Calculated properties

Task: estimate the r2SCAN+rVV10 result for Bi$_{2}$Te$_{3}$ in No. 12.
Answer: lowest optic-mode frequency ω$_{opt}$,min 26 cm⁻¹ and ω$_{max}$(Γ) with LO–TO splitting 145 cm⁻¹

Task: estimate the r2SCAN result for Y$_{2}$Pt$_{3}$Ge$_{5}$ in No. 72.
Answer: lowest optic-mode frequency ω$_{opt}$,min 19 cm⁻¹, maximum zone-center phonon frequency without the nonanalytic correction 272 cm⁻¹ and frequency of Y vibrating in phase with its periodic images 115.8 cm⁻¹